{"formula": "monoclinic BaAg2SiTe3S", "sg": "Cm", "xc": "HSE06 with spin–orbit coupling", "undoped Seebeck coefficient at 900 K [μV K⁻¹]": -33}